Calculated properties

Crystal; Symmetry; Case; Functional; Remark; Result
Si; -; indium–silicon defect pair (In(Si)–Siᵢ); r2SCAN meta-GGA; -; (0/+) donor level above the valence band 0.80 eV
tetragonal Y₈RhPt₅; No. 82; -; r2SCAN meta-GGA; -; "EFG Vzz (Rh) -12.2 ×10²¹ V/m²; EFG asymmetry parameter η at the Rh site 0.00"
a-Si₀.₅₃Mg₀.₃Al₀.₁₇O₁.₆₁₅; -; -; r2SCAN+rVV10; "a learned potential made the glass; this method failed its lab check; its conductivities tend to be low"; AF thermal conductivity at 600 K 1.24 W m⁻¹ K⁻¹
monoclinic Sr₃SbP; No. 14; -; r2SCAN+rVV10; -; "C11 83.0 GPa; C12 21.1 GPa; C13 18.4 GPa; C22 62.1 GPa; C23 24.6 GPa; C33 49.6 GPa"
rhombohedral CaZnO₂; No. 166; interstitial gold (Auᵢ); the study of a defect (r2SCAN, against HSE06's band edges); -; "defect formation enthalpy at mid-gap EF under the growth conditions most favourable to the defect 4.15 eV; interstitial incorporation energy of gold from its elemental phase, with the Fermi level at the centre of the band gap 4.15 eV"
orthorhombic TaNb₅Ru₆; No. 65; -; r2SCAN meta-GGA; -; "absorption cross section per unit volume of a small sphere in water from 400 to 700 nm 7.9 μm²/μm³; absorption cross section per unit volume of a small sphere in water from 700 to 1350 nm 4.4 μm²/μm³"
α-NaAsF₆; -; -; HSE06 hybrid DFT; -; "ion-clamped dielectric constant 1.82; refractive index (RI) 1.35; double refraction 0.002; below-gap reflectance 0.022; electronic contribution to the polarizability 5.55 Å³ per formula unit"
tetragonal RbScPb; No. 129; -; r2SCAN meta-GGA; -; enthalpy of formation -0.40 eV atom⁻¹
tetragonal BaSrPb₂O₆; No. 121; -; DFT-LDA; -; enthalpy of formation -2.07 eV atom⁻¹
orthorhombic Ta₄VRu₃; No. 47; -; r2SCAN meta-GGA; -; "EFG Vzz (V) -4.98 ×10²¹ V/m²; EFG asymmetry parameter η at the V site 0.18; magnitude of CQ(V) 6.27 MHz; highest-frequency V NQR line 1.34 MHz"
triclinic Ba₂Ru₇O₁₈; No. 2; -; r2SCAN meta-GGA; -; "F_vib(50 K) 68 meV per atom; F_vib(100 K) 67 meV per atom; F_vib(200 K) 58 meV per atom; F_vib(298 K) 43 meV per atom; F_vib(600 K) -40 meV per atom; F_vib(1000 K) -206 meV per atom"
hexagonal Pm (0001)/orthorhombic LaLuO₃ (111) interface; -; -; r2SCAN+rVV10; -; "minimum distance across the interface d_min 2.26 Å; interface dipole potential 2.42 eV"
orthorhombic Y₃GaS₆; No. 36; magnesium on the gallium site (MgGa), optimal growth conditions for forming the defect; r2SCAN with HSE06 band edges; -; "defect formation energy at the valence band maximum (q = +1) 1.30 eV; defect formation energy at the valence band maximum (q = -1) 1.87 eV"
BaMgAsF; P4/nmm; As vacancy, in the growth that favours it most; r2SCAN with HSE06 band edges; further charges may be stable; "defect formation energy at the valence band maximum (q = +3) -0.98 eV; defect formation energy at the valence band maximum (q = +2) -1.02 eV; defect formation energy at the valence band maximum (q = +1) -0.47 eV; defect formation energy at the valence band maximum (q = 0) 1.47 eV; defect formation energy at the valence band maximum (q = -1) 3.79 eV"
tetragonal ScMg₃In₄; No. 139; -; r2SCAN meta-GGA; -; "L* 88; color coordinate a* 0.00; b* 1; chroma (C*ab) 1"
La3ScO6; R-3; (21-34) surface, ending in LaO over LaO and O; r2SCAN meta-GGA; -; "outward displacement of the outermost O atoms relative to the slab centre -0.17 Å; outward displacement of the outermost La atoms relative to the slab centre -0.24 Å"
tetragonal KAlTe₂; No. 140; -; r2SCAN+rVV10; -; K0 24 GPa
orthorhombic IrAl₃; No. 63; -; r2SCAN meta-GGA; -; "Re(ε) at 633 nm 12; imaginary part of the dielectric function at 633 nm 25"
orthorhombic Ni₃Cu₃Ga₂; No. 47; -; r2SCAN meta-GGA; -; "density of electronic states g(E) within roughly 0.2 eV on either side of the Fermi level 0.329 states/eV per atom; arithmetic mean of the Voigt and Reuss shear moduli 75.40 GPa; polycrystalline Young's modulus (Hill) 198.3 GPa; VRH Poisson's ratio 0.315; longitudinal wave speed cL in a polycrystal 5.528 km s⁻¹; polycrystalline shear wave velocity 2.873 km s⁻¹"
trigonal La₃Ag₂In; No. 164; -; r2SCAN meta-GGA; -; "Drude plasma energy ħΩ_p 2.54 eV; √⟨v_F²⟩ 3.10 ×10⁵ m/s; ρλ 27.3 ×10⁻¹⁶ Ω m²; smallest principal plasma frequency 2.38 eV; maximum Drude plasma frequency 2.61 eV; resistivity × MFP along the best axis 26.2 ×10⁻¹⁶ Ω m²"
bct In (110)/rhombohedral AlF₃ (10-14) interface; -; -; r2SCAN+rVV10; this method failed a lab check: work of separation; W_sep 0.18 J/m2
SnSSe; C2/c; sheet, 2 layers; rVV10; -; cleaving energy 0.39 J/m2
cubic SnHg₃S₄; No. 215; -1% isotropic strain within the (001) plane; evGW0@PBEsol; -; calculated energy gap 0.90 eV
hexagonal Ba₅(AsO₄)₃Cl; No. 176; -; r2SCAN meta-GGA; -; "electron DOS effective mass 0.46 m₀; NC (300 K) 7.8e+18 cm⁻³; energy offset of the second conduction band from the first 1.00 eV; effective mass of holes 10 m₀; density of states effective mass of holes 11 m₀; effective density of states in the valence band at 300 K 9.8e+20 cm⁻³"
orthorhombic Sr₂Cu₂O₅; No. 55; neutral copper vacancy (VCu), in the copper-rich limit; r2SCAN meta-GGA; -; formation energy without structural relaxation 4.53 eV
cubic Sr₂AlVO₆; No. 225; -; r2SCAN meta-GGA; -; "EFG Vzz (Sr) 0.00 ×10²¹ V/m²; EFG Vzz (Al) 0.00 ×10²¹ V/m²; EFG Vzz (V) 0.00 ×10²¹ V/m²; EFG Vzz (O) 4.39 ×10²¹ V/m²; EFG asymmetry parameter η at the O site 0.00; magnitude of CQ(O) 2.72 MHz"
Sn2Pb2S3Se; Pmmm; -; r2SCAN+SOC; -; volume per atom 26.2 Å³ per atom
orthorhombic TiNbB₄; No. 47; 1/1 superlattice; rVV10; -; density of electronic states g(E) within roughly 0.4 eV on either side of the Fermi level 0.264 states/eV per atom
Cu3GaAl2Se6; C2; Si on Ga's site, in the growth that favours it most; r2SCAN with HSE06 band edges; further charges may be stable; ΔHf (EF = E_VBM + Eg/2) 0.74 eV
NbN; I41md; +2.4% biaxial strain in the (001) plane, other dimensions held; HSE06 hybrid DFT; -; calculated smallest valence-to-conduction band gap at the same k-point 1.054 eV
orthorhombic Ca₂AlSi; No. 38; (0 1 0) facet, film 15.5 angstroms in thickness; r2SCAN meta-GGA; -; surface energy per unit area 0.98 J/m2
monoclinic AgBSe₂; No. 15; -; r2SCAN+D4; doubtful: it includes the strain energy of another functional's geometry; enthalpy of formation -0.10 eV atom⁻¹